{"compound": "Y2AgCuO4", "space_group": "P2/c", "method": "DFT-r2SCAN", "cell volume [Å³]": 241.8, "number of atoms in the cell": 16, "volume per atom [Å³]": 15.11}